Computed values

cubic BaMoO3, under uniaxial strain of -3% in the [111] direction by HSE06 → DOS near E_F (about ±0.2 eV) 0.315 states/eV per atom, strain energy E_s 8.506 meV/atom, uniaxial stress (tension positive) -7.030 GPa
Ta2NbB4 (Immm) by LDA → DOS near E_F (about ±0.2 eV) 0.271 states/eV per atom
CoNi2Cu (P4/mmm), using the CoPt2Cu cell parameters by WC → DOS near E_F (about ±0.2 eV) 1.066 states/eV per atom, mean carrier speed at the Fermi energy 2.797 10⁵ m/s, near-E_F spin polarization -66.42 %, maximum spin magnetic moment on a single atom 1.895 μB
rock-salt mercury sulfide by r2SCAN → DOS near E_F (about ±0.2 eV) 0.431 states/eV per atom, mean carrier speed at the Fermi energy 5.233 10⁵ m/s